First-principles data

## C12H21BrO3 (P-1)
r2SCAN + spin-orbit coupling results
r2SCAN-calculated gap including spin-orbit effects: 4.83 eV